First-principles data

| Crystal | Symmetry | System | Method | Remark | Solution enthalpy referenced to the pure solute element [eV] |
|---|---|---|---|---|---|
| Bi3Ni | Pnma | isolated Cu solute atom | r²SCAN+rVV10 | it replaces Bi; with a chemical potential of 0.0 eV for the replaced atom | 0.61 |
| Hf3Zn3N | Fd-3m | dilute Se solute | r²SCAN | it replaces Zn; with a chemical potential of -0.34 eV for the replaced atom | -0.26 |